Computed values

Ba<sub>3</sub>ScZr<sub>2</sub>O<sub>9</sub> [#164] | MS-B86bl | N(E) within ~0.4 eV of E<sub>F</sub>: 0.595 states/eV per atom